SrLa3Ni8 [R3m] | DFT-r2SCAN | real relative permittivity (n² − k²) at 633 nm 0.49 | imaginary part of the relative permittivity at 633 nm 21
Ca5Sn4 [C2/m] | DFT-r2SCAN | real relative permittivity (n² − k²) at 633 nm 8.6 | imaginary part of the relative permittivity at 633 nm 21
BaPd2Zn2 [I4/mmm] | DFT-r2SCAN | real relative permittivity (n² − k²) at 633 nm -4.6 | imaginary part of the relative permittivity at 633 nm 13
Rh4ZnSi2 [P4/mmm] | DFT-r2SCAN | real relative permittivity (n² − k²) at 633 nm -1.5 | imaginary part of the relative permittivity at 633 nm 16
SrYPt2 [P4/mmm] | DFT-r2SCAN | real relative permittivity (n² − k²) at 633 nm -2.5 | imaginary part of the relative permittivity at 633 nm 15